Calculated properties

| Formula | Symmetry | Method | Remark | Result |
|---|---|---|---|---|
| BaSrHf2O6 | R3m | DFT (PBE) | doubtful | unit cell volume (hexagonal axes, 30 atoms) 432.6 Å³; volume per atom 14.42 Å³ |
| NbB4 | P63/mmc | DFT (PBEsol) | - | unit cell volume (10 atoms) 86.50 Å³; volume per atom 8.650 Å³ |
| Co3Ag | Pmmm | DFT (PBEsol) | - | unit cell volume (Z = 1) 48.26 Å³ |
| FePdPt9Cr2Te20 | P3m1 | DFT (r2SCAN) | - | unit cell volume (Z = 1) 842.2 Å³ |
| KLu2FeSe6 | R-3 | hybrid DFT (HSE06) | - | unit cell volume (hexagonal axes) 877.5 Å³; number of formula units Z 3 |
| SrAl2Te4 | I422 | r²SCAN+D3(BJ) | - | unit cell volume 460.8 Å³; number of atoms in the cell 14; volume per atom 32.91 Å³ |
| Ni3Co4Pt3 | P3m1 | EAM (force field) | - | unit cell volume (10 atoms) 120.7 Å³ |
| CsMnFeCl6 | P312 | DFT (PBEsol) | not the ground state | unit cell volume (9 atoms) 265.9 Å³ |
| In2GaAl3P3As3 | Cm | DFT (PBEsol) | - | unit cell volume (24 atoms) 555.2 Å³; volume per atom 23.13 Å³ |
| NiRh4In5 | P4/mmm | DFT (r2SCAN) | - | unit cell volume (10 atoms) 161.9 Å³; volume per atom 16.19 Å³ |
| K2MgSnS4 | I-4 | r²SCAN+rVV10 | - | unit cell volume 436.5 Å³; number of formula units Z 2 |
| UIrSi | Cmcm | DFT (r2SCAN) | - | unit cell volume 229.2 Å³; number of atoms in the cell 12; volume per atom 19.10 Å³ |
| Na2Be4(B2O5)(BO3)2 | P1 | HSEsol | - | unit cell volume 1583 Å³; number of atoms in the cell 168 |
| Rh3In2S2 | R-3m | DFT (r2SCAN) | - | unit cell volume (hexagonal axes) 373.8 Å³; number of formula units Z 3 |
| BiLaO3 | R3c | PET-OMat-S (machine-learned potential) | - | unit cell volume (hexagonal axes) 525.6 Å³; number of atoms in the cell 30 |
| In4P3As | R3m | GFN1-xTB (tight binding) | - | unit cell volume (hexagonal axes) 646.2 Å³; number of formula units Z 3 |